| Crystal | Space group | Method | DOS at the Fermi level [per eV per atom] |
|---|---|---|---|
| Al2LaCa | Amm2 | r2SCAN meta-GGA | 0.85 |